## tetragonal CdAcSbO (space group P4/nmm, tetragonal)
r2SCAN meta-GGA results
E_hull: 0.0 meV/atom
cohesive energy: 4.43 eV per atom
ρ_calc: 8.05 g cm⁻³
heat of formation with spin-orbit effects included: -1.935 eV per atom

## KMnF6 (space group P-1)
r2SCAN+U results
E_hull: 50 meV/atom
ρ_calc: 3.19 g cm⁻³

## orthorhombic AlLaBa₂Se₅ (space group Cmc2₁, orthorhombic)
r2SCAN+rVV10 results
E_hull: 26 meV/atom
cohesive energy: 4.91 eV per atom
ρ_calc: 5.08 g cm⁻³

## monoclinic GaBiTe (space group Pm, monoclinic)
r2SCAN+rVV10 results
E_hull: 50 meV/atom
cohesive energy: 2.92 eV per atom
ρ_calc: 6.47 g cm⁻³
heat of formation with spin-orbit effects included: -0.211 eV per atom

## K4GaBr7 (space group C2)
r2SCAN+rVV10 results
E_hull: 79 meV/atom
cohesive energy: 3.01 eV per atom
ρ_calc: 3.11 g cm⁻³

## Sc2(SO3)3 (space group P63/m)
r2SCAN meta-GGA results
E_hull: 107 meV/atom
cohesive energy: 5.21 eV per atom
ρ_calc: 2.56 g cm⁻³

## orthorhombic CmTeI (space group Pmmn, orthorhombic)
r2SCAN+rVV10 results
E_hull: 24 meV/atom
cohesive energy: 4.22 eV per atom
ρ_calc: 6.99 g cm⁻³
total moment μ_tot: 0.00 μB per formula unit
heat of formation with spin-orbit effects included: -1.495 eV per atom

## Lu2MgWO6 (space group P1)
r2SCAN+U results
E_hull: 152 meV/atom
ρ_calc: 9.19 g cm⁻³

## monoclinic MoSrO₄ (space group P2₁/c, monoclinic)
r2SCAN meta-GGA results
E_hull: 53 meV/atom
cohesive energy: 5.85 eV per atom
ρ_calc: 4.41 g cm⁻³
experiment: MoSrO4 (scheelite, I41/a): density = 4.662 g/cm³

## monoclinic C₇H₁₃Cl₃HgN₂ (space group Cc, monoclinic)
r2SCAN+rVV10 results
E_hull: 170 meV/atom
cohesive energy: 4.07 eV per atom
ρ_calc: 2.37 g cm⁻³
heat of formation with spin-orbit effects included: -0.274 eV per atom

## tetragonal Ho₄Na₅Si₄O₁₆F (space group I-4, tetragonal)
r2SCAN meta-GGA results
remark: 4f levels left out
E_hull: 0.0 meV/atom
ρ_calc: 5.43 g cm⁻³

## cubic RbClO4 (space group F-43m)
r2SCAN meta-GGA results
E_hull: 53 meV/atom
cohesive energy: 2.94 eV per atom
ρ_calc: 2.78 g cm⁻³
experiment: RbClO4 (orthorhombic, Pnma): density = 3.014 g/cm³ (single crystal)

## monoclinic YTb₂Li₃Se₆ (space group C2/m, monoclinic)
r2SCAN meta-GGA results
remark: 4f levels left out
E_hull: 0.0 meV/atom
ρ_calc: 5.35 g cm⁻³

## C6H4MoN6O8Zn2 (space group I-42m)
r2SCAN+rVV10 results
E_hull: 407 meV/atom
cohesive energy: 4.84 eV per atom
ρ_calc: 1.98 g cm⁻³

## hexagonal AgCuBa₂As₂ (space group P-6m2, hexagonal)
r2SCAN+rVV10 results
E_hull: 22 meV/atom
cohesive energy: 3.89 eV per atom
ρ_calc: 6.31 g cm⁻³

## trigonal NiAgRbCl₆ (space group P312, trigonal)
r2SCAN+U+rVV10 results
E_hull: 100 meV/atom
ρ_calc: 3.06 g cm⁻³

## orthorhombic HfCu₂K₂Te₄ (space group C222, orthorhombic)
r2SCAN+rVV10 results
E_hull: 6 meV/atom
cohesive energy: 3.81 eV per atom
ρ_calc: 5.55 g cm⁻³
heat of formation with spin-orbit effects included: -0.824 eV per atom

## monoclinic C₁₀H₁₇NO₅S (space group C2, monoclinic)
r2SCAN+rVV10 results
E_hull: 143 meV/atom
cohesive energy: 4.50 eV per atom
ρ_calc: 1.52 g cm⁻³

## monoclinic IrRh₂K₃O₆ (space group C2/m, monoclinic)
r2SCAN meta-GGA results
E_hull: 17 meV/atom
cohesive energy: 4.36 eV per atom
ρ_calc: 6.67 g cm⁻³
heat of formation with spin-orbit effects included: -1.234 eV per atom

## cubic SnMg₆O₈ (space group Fm-3m, cubic)
r2SCAN meta-GGA results
E_hull: 64 meV/atom
cohesive energy: 5.11 eV per atom
ρ_calc: 4.19 g cm⁻³
heat of formation with spin-orbit effects included: -2.692 eV per atom

## monoclinic Cu₂KF₅ (space group C2/c, monoclinic)
r2SCAN meta-GGA results
E_hull: 33 meV/atom
cohesive energy: 3.78 eV per atom
ρ_calc: 3.88 g cm⁻³

## CuAlBr2Cl2 (space group C2)
r2SCAN+rVV10 results
E_hull: 26 meV/atom
cohesive energy: 3.44 eV per atom
ρ_calc: 3.46 g cm⁻³

## monoclinic PdNiBi₂O₆ (space group P2₁/c, monoclinic)
r2SCAN+U results
E_hull: 25 meV/atom
ρ_calc: 9.20 g cm⁻³
heat of formation with spin-orbit effects included: -1.016 eV per atom

## AsSe (space group P212121)
r2SCAN+rVV10 results
E_hull: 115 meV/atom
cohesive energy: 2.88 eV per atom
ρ_calc: 4.62 g cm⁻³
experiment: AsSe (monoclinic, P21/c): density = 4.811 g/cm³